Calculated properties

DFT (r2SCAN) run on FeLa2NiSi4 [Amm2] finished: minimum iron–silicon bond distance d_min = 2.31 Å, minimum nickel–silicon bond distance d_min = 2.31 Å, shortest Si–Si bond length = 2.41 Å, minimum lanthanum–silicon bond distance d_min = 3.16 Å
DFT (r2SCAN) run on Nb2RhV [Ama2] finished: minimum niobium–vanadium bond distance d_min = 2.49 Å, shortest Nb–Nb bond length = 2.53 Å, minimum niobium–rhodium bond distance d_min = 2.77 Å
r2SCAN+U run on Ba5Co4MnO14 [P2_1] finished: minimum cobalt–oxygen bond distance d_min = 1.74 Å, minimum manganese–oxygen bond distance d_min = 1.87 Å, minimum barium–oxygen bond distance d_min = 2.64 Å
DFT (r2SCAN) run on CuGa2MgRh4 [P4/mmm] finished: minimum rhodium–copper bond distance d_min = 2.57 Å, minimum rhodium–gallium bond distance d_min = 2.57 Å, minimum magnesium–rhodium bond distance d_min = 2.62 Å
r2SCAN+rVV10 run on Rb2S3Th [C2/m] finished: minimum thorium–sulfur bond distance d_min = 2.81 Å, minimum rubidium–sulfur bond distance d_min = 3.16 Å
DFT (r2SCAN) run on Al3Ni2Y2 [C2/m] finished: minimum nickel–aluminum bond distance d_min = 2.44 Å, minimum yttrium–nickel bond distance d_min = 2.84 Å
r2SCAN+rVV10 run on As4Sn2Sr3 [C2/c] finished: minimum tin–arsenic bond distance d_min = 2.56 Å, minimum strontium–arsenic bond distance d_min = 3.09 Å
r2SCAN+rVV10 run on GaPo [P-6m2] finished: shortest Ga–Ga bond length = 2.43 Å, minimum gallium–polonium bond distance d_min = 2.76 Å